First-principles data

1. KAu3S2 in P63mc: HSEsol volume of the conventional unit cell 334.1 Å³, number of atoms in the cell 12
2. SnAl2 in P-3m1: PBE+D3(BJ) volume of the conventional unit cell (Z = 1) 59.78 Å³
3. CaTeO4 in P21/c: r2SCAN volume of the conventional unit cell 154.4 Å³, number of formula units Z 2
4. Ta10As3Se2 in Cmme: r2SCAN+rVV10 volume of the conventional unit cell (60 atoms) 1084 Å³
5. BaTiS3 in Amm2: PBEsol volume of the conventional unit cell (10 atoms) 218.1 Å³, volume per atom 21.81 Å³
6. ScTiMn4 in F-43m: r2SCAN+rVV10 (remark: doubtful) volume of the conventional unit cell (Z = 4) 322.1 Å³, volume per atom 13.42 Å³
7. SrMnBi2 in I4/mmm: r2SCAN volume of the conventional unit cell (Z = 4) 489.9 Å³
8. Li2ZnSiSeSTe2 in P1: HSE06 volume of the conventional unit cell (Z = 1) 195.3 Å³, volume per atom 24.42 Å³
9. CoTi6N4 in Cmcm: r2SCAN volume of the conventional unit cell (44 atoms) 478.3 Å³
10. TiHfCN in C2/m: PET-OMAD-S (machine-learned potential) volume of the conventional unit cell 171.6 Å³, number of atoms in the cell 16
11. MnAl12 in Im-3: SevenNet-l3i5 (machine-learned potential) volume of the conventional unit cell (Z = 2) 418.5 Å³, volume per atom 16.10 Å³
12. Th2S3 in Pnma: PBEsol volume of the conventional unit cell 448.8 Å³, number of formula units Z 4
13. InScCu2O2Te2 in P4mm: HSE06 volume of the conventional unit cell 141.1 Å³, number of atoms in the cell 8
14. BaSr3Cu2As2O2 in Pm: SOGGA11 volume of the conventional unit cell 235.7 Å³, number of formula units Z 1
15. Ca2CuIn in P4/mmm: r2SCAN volume of the conventional unit cell (Z = 1) 100.4 Å³, volume per atom 25.10 Å³
16. Hf4Co3Al16 in P4/mmm: r2SCAN volume of the conventional unit cell (Z = 1) 364.8 Å³
17. CaPS3 in R-3: r2SCAN+D4 volume of the conventional unit cell (hexagonal axes, 30 atoms) 713.0 Å³
18. Li2ZnSnS4 in I-4: PBE volume of the conventional unit cell (16 atoms) 350.8 Å³
19. Sr2SCl2 in P-3m1: vdW-DF3-opt2 volume of the conventional unit cell 141.2 Å³, number of formula units Z 1
20. Mg3IrCu2 in P-3m1: r2SCAN volume of the conventional unit cell (12 atoms) 179.4 Å³
21. Cu2GePSb in P4mm: PBE volume of the conventional unit cell 99.47 Å³, number of formula units Z 1, volume per atom 19.89 Å³
22. K4AgPO4 in P21/m: r2SCAN volume of the conventional unit cell (20 atoms) 405.4 Å³
23. Mn2ZrWO8 in Cmmm: PBEsol (remark: not the ground state) volume of the conventional unit cell 271.5 Å³, number of atoms in the cell 24, volume per atom 11.31 Å³
24. NaAg2GeSi in I4mm: PET-OMat-S (machine-learned potential) volume of the conventional unit cell (10 atoms) 204.5 Å³, volume per atom 20.45 Å³